{"formula": "monoclinic Ge₃Se₄", "sg": "C2/m", "case": "(010) face, 3.7 Å thick layer", "xc": "r2SCAN+SOC", "calculated bandgap energy [eV]": 0.0}
{"formula": "LaAg2Al10", "sg": "Fmmm", "xc": "r2SCAN", "second-order elastic constant C11 [GPa]": 142, "second-order elastic constant C12 [GPa]": 57.6, "second-order elastic constant C13 [GPa]": 60.8, "second-order elastic constant C22 [GPa]": 157, "second-order elastic constant C23 [GPa]": 63.6, "second-order elastic constant C33 [GPa]": 116}
{"formula": "trigonal In₃Ga₃S₃Te₂Se", "sg": "P31m", "xc": "rVV10", "calculated bandgap energy [eV]": 0.3}
{"formula": "tetragonal TlSe", "xc": "HSE06", "calculated bandgap energy [eV]": 0.5, "expt.": "band gap 0.74 eV (298 K)"}
{"formula": "orthorhombic Sr₃Co₂Ni₄P₆", "sg": "Immm", "xc": "r2SCAN", "magnetic moment per atom [μ_B/atom]": 0.0}
{"formula": "rhombohedral La₄Ge₃S₁₂", "sg": "R3c", "case": "at T = 300 K", "xc": "r2SCAN", "phononic part of the thermal conductivity [W/m-K]": 0.56, "κ_L (isotopically pure) [W/m-K]": 0.56, "lattice thermal conductivity κ_L for 100 nm grains [W/m-K]": 0.51, "phonon thermal diffusivity [mm²/s]": 0.35, "volumetric heat capacity at constant volume [MJ/(m³ K)]": 1.58, "heat-capacity-weighted anharmonic linewidth-to-frequency ratio in percent": 3.6}
{"formula": "La2S3", "sg": "R-3c", "xc": "PBEsol", "lowest Γ-point phonon frequency excluding acoustic modes (imaginary reported as negative) [cm^-1]": 67.92}
{"formula": "triclinic C₂H₉ClFeN₃O₃S", "sg": "P1̄", "xc": "r2SCAN+rVV10", "iron electric field gradient (V_zz) [×10²¹ V/m²]": 4.53, "Fe-site field-gradient asymmetry parameter": 0.63, "sulfur electric field gradient (V_zz) [×10²¹ V/m²]": -13.1, "S-site field-gradient asymmetry parameter": 0.82, "absolute value of eQV_zz/h at the sulfur nucleus [MHz]": 22.0, "highest S NQR frequency [MHz]": 12.2}
{"formula": "monoclinic CsPuSnSe₃", "sg": "P2₁/m", "xc": "r2SCAN+rVV10", "cesium electric field gradient (V_zz) [×10²¹ V/m²]": -7.23, "Cs-site field-gradient asymmetry parameter": 0.30, "absolute value of eQV_zz/h at the cesium nucleus [MHz]": 0.600, "highest Cs NQR frequency [MHz]": 0.127, "tin electric field gradient (V_zz) [×10²¹ V/m²]": -11.8, "Sn-site field-gradient asymmetry parameter": 0.16}
{"formula": "YNi4Sn", "sg": "Cmmm", "xc": "r2SCAN", "magnetic moment per atom [μ_B/atom]": 0.0}
{"formula": "tetragonal Sr₅Ge₃", "sg": "I4/mcm", "xc": "r2SCAN", "remark": "has imaginary modes; may be too low, without LO-TO splitting", "phonon cut-off frequency ν_max [cm^-1]": 200}
{"formula": "Gd₂Si₀.₂₅Ge₀.₇₅O₅", "sg": "P2₁/c", "case": "random-alloy phase", "xc": "r2SCAN", "average sphere-integrated spin moment magnitude per Gd atom [μ_B]": 6.86}
{"formula": "trigonal Ba₃Y₂ReO₉", "sg": "P3̄m1", "xc": "HSE06", "calculated bandgap energy [eV]": 1.2}
{"formula": "Cu in contact with AlGaAs₂(110)", "xc": "r2SCAN with HSE06 band edges", "remark": "this method failed a lab check: a barrier's change between two contacts on one III–V crystal; this method failed a lab check: a barrier's change between two nitrides or other such compounds on Si or Ge", "Schottky barrier Φ_n [eV]": 0.824, "Schottky barrier Φ_p [eV]": 0.915}
{"formula": "monoclinic CaAl₂F₈", "sg": "C2/m", "xc": "r2SCAN", "density [g/cc]": 3.02, "energy relative to competing phases [meV atom⁻¹]": 28, "cohesive energy (E_coh) [eV/atom]": 5.43}
{"formula": "orthorhombic La₅RhAu₂", "sg": "Pbam", "xc": "r2SCAN", "N_5d(E_F) of La in states/(eV·La atom)": 1.14, "N_4f(E_F) of La in states/(eV·La atom)": 0.13, "N_4d(E_F) of Rh in states/(eV·Rh atom)": 0.18, "N_5d(E_F) of Au in states/(eV·Au atom)": 0.064}